{"compound": "c-Si", "system": "Al_Si–Si_i pair", "method": "hybrid DFT (HSE06)", "remark": "Al_Si–Si_i(+2) has rearranged away from the named sites", "binding energy (positive if they attract) (Al_Si(-1) + Si_i(+2) + h⁺ → Al_Si–Si_i(+2)) [eV]": 2.10}
{"compound": "Na3TeF", "space_group": "Pm-3m", "method": "G0W0+BSE", "refractive index at 589 nm with excitons": 2.184}
{"compound": "orthorhombic Ba2SmInSe5 (barium samarium indium selenide)", "space_group": "Cmc21, No. 36", "method": "r²SCAN+rVV10 shifted to the HSE06 gap", "refractive index at 589 nm (along a)": 2.81, "refractive index at 589 nm (along b)": 2.67, "refractive index at 589 nm (along c)": 2.78}
{"compound": "Gd3CuO6", "space_group": "P-1", "method": "DFT (r2SCAN)", "remark": "without LO-TO splitting", "highest zone-center phonon frequency [cm⁻¹]": 633}